crystal, symmetry, method, result
TiVW2, Fm-3m, r²SCAN, shear elastic modulus 56 GPa; E 156 GPa
DyZrN2, R-3m, r²SCAN, E_form -2.00 eV atom⁻¹